Simulation summary

Ba4PtTi2O10 in Cmce, #64, O vacancy defect (VO), Wyck. 8f, x/a = 0, y/b = 0.23, z/c = 0.35 / r2SCAN with HSE06 band edges (remark: further charges may be stable) / ε(2+/1+) − Ev 2.30 eV / Ec − ε(2+/1+) 1.41 eV / ε(1+/0) − Ev 2.36 eV / Ec − ε(1+/0) 1.35 eV
Sr3V5O12 in I41/acd / r2SCAN+U / hole eff. mass (ab plane) 9.2 m_e / m*h,∥c 12 m_e
Sr2NiPd3Sb4 in P-4m2, #115 / r²SCAN / interband contribution to ε2 at 0.5 eV 90 / interband contribution to ε2 at 0.75 eV 36 / interband contribution to ε2 at 1 eV 32 / interband contribution to ε2 at 1.25 eV 16 / interband contribution to ε2 at 1.5 eV 11 / interband contribution to ε2 at 2 eV 7.1
NiRhB in F-43m / r²SCAN / abs. cross section per particle volume (small sphere in water, 400–700 nm) 20 μm²/μm³ / abs. cross section per particle volume (small sphere in water, 700–1350 nm) 5.0 μm²/μm³
YVPd6 in P4/mmm, #123 / r²SCAN / Fermi-level density of states 0.43 per eV per atom
TaAg5 in C2/m, #12 / GGA-PBEsol / lowest q = 0 optical phonon frequency ν_opt (minus sign if imaginary) 71.45 cm^-1
La2Pt4Al3Ge in P-4m2, #115 / r²SCAN / enthalpy of formation -1.2 eV/atom
ordered PtTe0.5Se1.5 in C2/m, #12 / HSE06 with spin–orbit coupling / σ/τ in the direction of maximum conductivity at zero doping and T = 300 K 0.014 ×10¹⁸ per Ω m s / σ/τ in the direction of maximum conductivity at zero doping and T = 600 K 0.64 ×10¹⁸ per Ω m s / σ/τ in the direction of maximum conductivity at zero doping and T = 900 K 2.8 ×10¹⁸ per Ω m s / undoped σ/τ along the second-best conducting axis at 300 K 0.0099 ×10¹⁸ per Ω m s / undoped σ/τ along the second-best conducting axis at 600 K 0.51 ×10¹⁸ per Ω m s / undoped σ/τ along the second-best conducting axis at 900 K 2.4 ×10¹⁸ per Ω m s
Cs2BaPb2S4 in C2/m, #12 / r2SCAN with spin–orbit coupling / VB spin splitting 0.00 meV / valence-band spin-splitting coefficient α 0.00 eV Å / conduction-band spin splitting 0.00 meV / SOC-induced spin-splitting parameter α (conduction band) 0.00 eV Å
SrAu2Zn3 in P6/mmm, #191 / r²SCAN (remark: metallic, and in good metals electrons carry most of the heat) / Pugh's ratio B/G 2.65 / longitudinal wave speed cL 3.56 km/s / shear-wave speed cs 1.78 km/s / average acoustic velocity 2.00 km/s / Debye characteristic temperature 222 K / minimal lattice thermal conductivity (k_min) 0.55 W/m·K
Al2S3 in I41/amd, Ti on Al's site, site 16h at 0 0.02 0.67 / r2SCAN with HSE06 band edges / zero-phonon energy for electron capture at a centre of charge +1 1.30 eV / structural relaxation energy after a defect of charge +1 captures an electron 0.38 eV / ⟨ħω⟩ (e⁻ capture, initial q = +1) 45 meV / S (Huang–Rhys, lower bound) for e⁻ capture at q = +1 8.4 / configuration-coordinate crossing-point barrier for electron capture by the +1 charge state 0.56 eV / peak emission energy Eem for electron capture at charge +1 (if radiative) 0.92 eV
Cu2AuSiSe4 in I-42m / r²SCAN / Cu 3d projected DOS at the Fermi level (states/eV per Cu atom) 0.81 / Au 5d projected DOS at the Fermi level (states/eV per Au atom) 0.73 / Si 3p projected DOS at the Fermi level (states/eV per Si atom) 0.064 / Se 4p projected DOS at the Fermi level (states/eV per Se atom) 0.88
TaPd4Zn5 in P4/mmm / r²SCAN / CIELAB lightness L* 82 / a* -1 / CIELAB b* 9 / CIELAB chroma C* 9
TiTa5C4 in C2/m, #12 / r²SCAN / enthalpy of formation -0.7 eV/atom
Gd3BiTi4O14 in P21, #4 / r2SCAN+U (remark: the magnetic order is undecided) / magnetization M 0.3 Bohr magnetons per atom
WO3 (tungsten trioxide) in Pm, #6 / r²SCAN / energy offset between the first and second valence bands 0.01 eV